MgLiCuSnSe4 (I-4); r2SCAN; harmonic average of the effective mass of holes over crystal directions 0.475 m_0; highest Γ-point phonon frequency of the simulation cell 353.2 cm^-1; ΔE$_{mix}$ vs. I-4 MgCu$_2$SnSe$_4$ and I-4 MgLi$_2$SnSe$_4$ 7.802 meV per atom
LuAgS$_2$ (I4$_1$md), at 6 gigapascals; PBEsol; harmonic average of the effective mass of holes over crystal directions 0.422 m_0
GePb2SiC3Sn (P1); HSE06; harmonic average of the effective mass of holes over crystal directions 0.230 m_0; ΔE$_{mix}$ vs. Cm GeSi$_3$C$_3$Sn and Cm GePb$_3$C$_3$Sn -2.395 meV per atom
Rb$_3$NaAu$_2$Sb$_2$ (Pm), keeping the K$_3$NaAu$_2$Sb$_2$ lattice; r2SCAN (remark: doubtful); harmonic average of the effective mass of holes over crystal directions 1.465 m_0